Simulation summary

At the r2SCAN meta-GGA level, an Oᵢ center in ThFeAsN [#129] shows a volume occupied by a single inserted O atom of 16.9 Å^3 and a change in total cell magnetisation on addition of one oxygen atom of 1.83 μ_B.